1. Sr11GdBi11Cu12MgS36 (Pm), (011) surface: r²SCAN surface energy σ 0.39 J m⁻²